According to r2SCAN+rVV10, NbOI3 in C2 has a calculated minimum direct band gap of 1.04 eV.

At the r2SCAN+rVV10 level, RbCrCl<sub>3</sub> in P2<sub>1</sub>/c, monoclinic shows a calculated minimum direct band gap of 1.54 eV.